DFT results

According to r2SCAN, Pt7ZnGe2 (I4/mmm) has a shear modulus μ of 57.8 GPa, an elastic modulus of 159 GPa, a Poisson ratio of 0.37, a D$_{calc}$ of 16.5 g/cm^3, a bulk modulus (K) of 209 GPa and an A^U of 0.62.
At the r2SCAN level, In$_5$Ti$_3$ (P2$_1$/m, monoclinic) shows a minimum Ti–In interatomic distance of 2.85 Å and a NN In–In separation of 2.91 Å.
According to r2SCAN, Ag5Zn2Ga5 (C2/m) has an electric field gradient (EFG) V$_{zz}$ at zinc nuclei of -3.80 ×10²¹ V/m², a η of the EFG at Zn of 0.47, a magnitude of the Zn quadrupole coupling constant of 11.2 MHz and a frequency of the uppermost Zn NQR line of 3.24 MHz.
According to r2SCAN+rVV10, TiAlZrSiO$_x$ glass (Ti:Al:Zr:Si = 59:18:18:5) (remark: a learned potential made the glass) has a material density of 3.98 g/cm^3.
At the r2SCAN level, PtLaP (P-6m2, hexagonal) shows a reflectance at 450 nm of 42 %, a reflectance at 550 nm of 39 %, a reflectance at 633 nm of 43 % and a reflectance at 650 nm of 45 %.
At the r2SCAN with HSE06 band edges level, V$_\text{S}$ in CuLaOS (P4/nmm, tetragonal) (growth conditions giving the lowest defect formation energy) (remark: further charges may be stable) shows a formation energy with the Fermi level at midgap of 2.22 eV.
According to r2SCAN, CuZn2Ta2O8 (C2/c) has a b-axis hole mass m$_h$,b of 8.8 m₀, a m$_h$* (∥ c) of 9.0 m₀ and an effective mass of holes normal to the (100) plane of 31 m₀.
At the r2SCAN+rVV10 with HSE06 band edges level, CdF$_2$(110)/cubic CdSe(110) shows a valence band discontinuity ΔE$_v$ (positive if higher in CdF$_2$) of -3.67 eV and a conduction band discontinuity ΔE$_c$ (positive if higher in CdF$_2$) of 0.161 eV.
According to r2SCAN, CsBr$_2$F$_7$ (P2$_1$/c, monoclinic) has a ⟨V$_{Bader}$⟩(Cs) of 35.6 Å^3, a ⟨V$_{Bader}$⟩(Br) of 18.6 Å^3 and a ⟨V$_{Bader}$⟩(F) of 16.4 Å^3.
At the r2SCAN level, SnMg$_2$ScC (P4/mmm, tetragonal) shows a number of 2p electrons per carbon atom in filled states of 4.0 and an occupied C 2p band center relative to the Fermi level of -2.26 eV.
At the r2SCAN level, Sc3SnS6 (R-3) (at 600 K) shows an intragranular κ$_{lat}$ along the a axis (grain size 100 nm) of 1.4 W m⁻¹ K⁻¹, an intragrain lattice thermal conductivity along b for a grain size of 100 nm of 1.4 W m⁻¹ K⁻¹ and a lattice thermal conductivity along the c axis within a single 100 nm grain of 1.6 W m⁻¹ K⁻¹.
At the r2SCAN+rVV10 level, U$_3$PaRb$_4$S$_{12}$ (Im-3m, cubic) shows a minimum U–S interatomic distance of 2.59 Å, a minimum Pa–S interatomic distance of 2.61 Å and a minimum Rb–S interatomic distance of 3.68 Å.